Simulation summary

r²SCAN gives IrSn₄ in P3₁21, trigonal a Cv(50 K) of 56.0 J/(mol K), a Cv(100 K) of 98.0 J/(mol K), a Cv(200 K) of 117.0 J/(mol K), a Cv(298 K) of 121.0 J/(mol K), a Cv(600 K) of 124.0 J/(mol K) and a Cv(1000 K) of 124.5 J/(mol K).
r2SCAN+U predicts that TmCrO₄ in I4₁22, tetragonal has a Cv(50 K) of 18.6 J/(mol K), a Cv(100 K) of 52.2 J/(mol K), a Cv(200 K) of 92.4 J/(mol K), a Cv(298 K) of 112.2 J/(mol K), a Cv(600 K) of 136.8 J/(mol K) and a Cv(1000 K) of 144.6 J/(mol K).